First-principles data

Formula	Symmetry	Case	Functional	Result
rhombohedral MgTiB₂O₆	No. 148	temperature: 300, grain: 20	Boltzmann equation in the hybrid HSE06	direction-averaged lattice thermal conductivity κ_lat at 300 K from the HSE06 phonon BTE 11.57 W/m·K; HSE06-BTE phonon thermal conductivity at 300 K, minimised over all directions 8.52 W/m·K; max/min LTC anisotropy at 300 K (DFT-HSE06 + BTE) 1.54; mean relative phonon linewidth at 300 K (BTE, HSE06) 1.10 %; relative weight of the Wigner coherence term in κ_lat at 300 K (BTE with the HSE06 hybrid functional) 3.31 %; HSE06 mean lattice thermal conductivity κ_lat at 300 K including boundary scattering in 20 nm grains 5.8 W/m·K
MgCd2O3	Cmc21	temperature: 300	Boltzmann equation in the hybrid HSE06	direction-averaged lattice thermal conductivity κ_lat at 300 K from the HSE06 phonon BTE 11.07 W/m·K; HSE06-BTE phonon thermal conductivity at 300 K, minimised over all directions 9.08 W/m·K; max/min LTC anisotropy at 300 K (DFT-HSE06 + BTE) 1.46; mean relative phonon linewidth at 300 K (BTE, HSE06) 1.21 %; relative weight of the Wigner coherence term in κ_lat at 300 K (BTE with the HSE06 hybrid functional) 1.43 %
CuGeAsS	Pmn21	temperature: 300	Boltzmann equation in the hybrid HSE06	direction-averaged lattice thermal conductivity κ_lat at 300 K from the HSE06 phonon BTE 8.30 W/m·K; lowest principal lattice thermal conductivity κ_lat at T = 300 K with the HSE06 hybrid functional 7.09 W/m·K; max/min LTC anisotropy at 300 K (DFT-HSE06 + BTE) 1.35; mean relative phonon linewidth at 300 K (BTE, HSE06) 1.96 %; relative weight of the Wigner coherence term in κ_lat at 300 K (BTE with the HSE06 hybrid functional) 1.43 %